DFT (r2SCAN) gives the (101) surface plane of BaGe$_{2}$P$_{2}$ (P4$_{2}$mc) (outermost layer Ba$_{2}$Ge, subsurface BaP$_{4}$, from the bulk band edges) a surface electron affinity of 2.7 eV.
DFT (r2SCAN) predicts that Mg8CuGa2 (C2/m) has a mean Bader basin volume (Mg) of 8.6 Å³, a mean Bader basin volume (Cu) of 50.1 Å³ and a mean Bader basin volume (Ga) of 48.9 Å³.
DFT (r2SCAN) predicts that Hf$_{2}$Ir$_{5}$Sn (Pbam) has a unscreened plasma energy of free electrons of 2.57 eV, a least unscreened plasma energy over polarisations of 1.85 eV, a lowest plasmon of 14.32 eV, a sunlight absorbed by an opaque piece of 46 %, a daylight through a 10 nm film of 16 % and a width of hyperbolic range of 0.00 eV.
r²SCAN+rVV10 gives CuGaTe$_{2}$ (103) (I-42d) with a Ti$_{2}$O (01-11) (P-3m1) overlayer (remark: this method failed a lab check: work of separation) a work of separation of 1.82 J/m².
DFT (r2SCAN) gives K$_{3}$TcO$_{2}$(CN)$_{4}$ (P-1) a strongest infrared line of 778 cm-1, a strongest infrared line's intensity of 1003 km/mol, a total infrared intensity of 2530 km/mol and a highest polar longitudinal frequency of 2174 cm-1.
hybrid DFT (HSE06) gives LaScTeO$_{6}$ (P-31c) a calculated least direct gap of 5.44 eV, a calculated band gap with spin-orbit coupling of 5.32 eV and a calculated least direct gap with spin-orbit coupling of 5.45 eV.
r²SCAN+rVV10 predicts that amorphous Ge$_{35}$Te$_{35}$Se$_{30}$ (remark: a learned potential made the glass) has a mean Born charge (Ge) of 2.22 e, a mean Born charge (Se) of -1.67 e and a mean Born charge (Te) of -0.78 e.
DFT (r2SCAN) gives Cu$_{2}$Zn$_{4}$Al (Cmmm) a colour CIELAB (L*) of 89, a colour CIELAB (a*) of 0.00, a colour CIELAB (b*) of 0.00 and a colour CIELAB (C*) of 0.00.